First-principles data

SevenNet-0 (machine-learned potential) predicts that hafnium titanium molybdenum nitride (Hf₂Ti₂MoN₅) [R3m] has an elastic stiffness constant C44 of 125.8 GPa, a Poisson's ratio from the Hill-averaged bulk and shear moduli of 0.355, a longitudinal wave speed cL in a polycrystal of 5.984 km/s, a shear sound speed (polycrystalline) of 2.833 km/s and a θD from the mean sound velocity of 433.0 K.
PET-OMAD-S (machine-learned potential) gives RhAl3 [P-6m2] an elastic stiffness constant C44 of 31.75 GPa, a Poisson's ratio from the Hill-averaged bulk and shear moduli of 0.318, a longitudinal wave speed cL in a polycrystal of 5.522 km/s, a shear sound speed (polycrystalline) of 2.851 km/s and a θD from the mean sound velocity of 383.6 K.